Calculated properties

With DFT-r2SCAN, we obtain for BaSrCa2In2 (space group #164) a distance to the convex hull of 59 meV atom⁻¹, a cohesive energy per atom of 2.53 eV atom⁻¹, a total DOS at the Fermi energy of 0.77 per eV per atom, a γ_bare of 10.80 mJ/(mol K²) and a D_calc of 3.98 g/cm3.
With DFT-r2SCAN, we obtain for SrAcGa3 (space group #63) a distance to the convex hull of 4 meV atom⁻¹, a cohesive energy per atom of 3.42 eV atom⁻¹, a total DOS at the Fermi energy of 0.54 per eV per atom, a γ_bare of 6.40 mJ/(mol K²), a D_calc of 6.20 g/cm3 and an E_form (SOC) of -0.653 eV atom⁻¹.
Calculations on Ce4PaP5 (space group #87) with DFT-r2SCAN yield a distance to the convex hull of 10 meV atom⁻¹, a cohesive energy per atom of 5.62 eV atom⁻¹, a total DOS at the Fermi energy of 0.70 per eV per atom, a γ_bare of 16.6 mJ/(mol K²), a D_calc of 6.27 g/cm3 and an E_form (SOC) of -1.703 eV atom⁻¹.
With DFT-r2SCAN, we obtain for Ca2EuIrO6 (space group #148) a distance to the convex hull of 61 meV atom⁻¹, a cohesive energy per atom of 5.45 eV atom⁻¹, a total DOS at the Fermi energy of 0.35 per eV per atom, a γ_bare of 8.1 mJ/(mol K²), a D_calc of 6.43 g/cm3 and an E_form (SOC) of -2.415 eV atom⁻¹.